DFT results

| crystal | symmetry | case | functional | remark | maximum PF/τ at 300 K [×10¹⁰ W/(m K² s)] | maximum PF/τ at 600 K [×10¹⁰ W/(m K² s)] | maximum PF/τ at 900 K [×10¹⁰ W/(m K² s)] |
|---|---|---|---|---|---|---|---|
| rhombohedral Sr2Pd3O8 | R-3m, no. 166 | electrons | r2SCAN with spin–orbit coupling | The undoped crystal's own electrons and holes change the coefficient by 10 μV/K or more up to 10¹⁸ per cm³ at 600 K and up to 10¹⁹ at 900 K, and the second set's often at heavier doping and lower temperature too. Those values hang on the gap, and on giving electrons and holes the same relaxation time. r2SCAN usually makes a gap too narrow. HSE06 gives these bands a gap of 2.35 eV | 22 | 28 | 30 |